Calculated properties

crystal & symmetry & theory & ΔE$_{hull}$ [meV/atom] & crystal binding energy relative to isolated atoms [eV/atom] & DOS at the Fermi level [per eV per atom] & γ$_{bare}$ [mJ/(mol K²)] & ρ$_{calc}$ [g cm⁻³] & formation energy with SOC [eV/atom] \\
\hline
TaPd5Al2 & I4/mmm & r2SCAN & 70 & 5.10 & 0.43 & 8.00 & 10.84 & -0.644 \\